DFT results

Compound & Symmetry & Method & Magnetic moment [μB/formula unit] \\
\hline
KRuO3 & No. 221 & r2SCAN+rVV10 & 0.00 \\